First-principles data

According to r2SCAN, YBiO3 (yttrium bismuth oxide) [#12] has an electric field gradient (EFG) V_zz at yttrium nuclei of -6.11 ×10²¹ V/m², an EFG asymmetry (Y) of 0.13, an electric field gradient (EFG) V_zz at bismuth nuclei of -53.9 ×10²¹ V/m², an EFG asymmetry (Bi) of 0.29, a Bi NQCC (absolute value) of 550 MHz and a highest ν_NQR(Bi) of 91.1 MHz.

According to r2SCAN, Y2HfO5 (yttrium hafnium oxide) [#63] has a mass per unit volume of 5.845 g cm⁻³, an average nearest-neighbor distance ⟨d_NN⟩ of 2.113 Å, a lattice constant a of 4.091 Å, a b-axis length of 11.19 Å, a unit-cell parameter c of 10.84 Å and a ⟨d_NN⟩ (Y site, 6-fold coordination) of 2.275 Å.

At the LDA level, FeMoAl intermetallic [#164] (remark: not the ground state) shows a magnetization M of 0.5 μB/atom.

According to r2SCAN, La2VN2 (lanthanum vanadium nitride) [#12] has a mass per unit volume of 6.71 g cm⁻³.

At the r2SCAN+U level, Mg6ZnFeO8 (magnesium zinc iron oxide) [#65] shows an E above hull of 20 meV/atom and a mass per unit volume of 4.32 g cm⁻³.

At the r2SCAN shifted to the HSE06 gap level, Ba2AmZrO6 (barium americium zirconium oxide) [#123] shows a calculated absorption onset energy minus bandgap of 0.83 eV, an E_onset (direct absorption, α = 10/μm) of 4.53 eV, a linear absorption coefficient (direct transitions, 589 nm) of 0.00 per μm and a theoretical maximum power conversion efficiency of a 0.5 μm thick solar cell from direct absorption of 1.9 %.

At the PBEsol level, W3MnC4 (tungsten manganese carbide) [#187] shows a K_0 of 388 GPa.

At the r2SCAN+rVV10 level, MgC2S2O6F6 [R-3] shows a shear modulus of 14.1 GPa, an elastic modulus of 33.2 GPa, a negative ratio of transverse to axial strain of 0.18, a mass per unit volume of 2.50 g cm⁻³, an inverse volume compressibility of 16.8 GPa and a universal anisotropy of 0.68.

According to HSE06, Ba20O19(O2) [I4/m] has a calculated smallest valence-to-conduction band separation at the same k-point of 3.44 eV.

According to r2SCAN, Ag6In2Sn intermetallic [#2] has an Ag 4d PDOS at E_F (states/eV/Ag atom) of 0.043, an In 5s PDOS at E_F (states/eV/In atom) of 0.092, an In 5p PDOS at E_F (states/eV/In atom) of 0.38, a Sn 5s PDOS at E_F (states/eV/Sn atom) of 0.087 and a Sn 5p PDOS at E_F (states/eV/Sn atom) of 0.41.

At the r2SCAN level, AcRh(AsO4)2 [C2/m] shows an E above hull of 42 meV/atom, an energy of cohesion of 4.96 eV per atom, a mass per unit volume of 6.11 g cm⁻³ and a formation energy per atom including spin-orbit coupling of -1.839 eV per atom.

According to PBEsol, Ba1 Bi1 Cl5 I1 Li1 [#1] (remark: doubtful) has a directionally averaged hole effective mass (harmonic mean) of 1.976 mₑ.